Within r2SCAN, Cr2Ni5Rh2 (C2/m, no. 12) is found to have a single-crystal elastic constant C11 of 278 GPa, a single-crystal elastic constant C12 of 159 GPa, a single-crystal elastic constant C13 of 158 GPa, a single-crystal elastic constant C22 of 277 GPa, a single-crystal elastic constant C23 of 155 GPa and a single-crystal elastic constant C33 of 291 GPa.
Mg4Rh3 (I4/mmm) was studied in r2SCAN (remark: metallic, and in good metals electrons carry most of the heat), where its ratio of bulk modulus to shear modulus equals 1.75, its longitudinal elastic wave velocity (vl) equals 5.13 km/s, its transverse wave speed cT equals 2.92 km/s, its average sound speed v_avg equals 3.25 km/s, its characteristic Debye temperature Θ equals 386 K and its theoretical minimum κL equals 0.98 W m⁻¹ K⁻¹.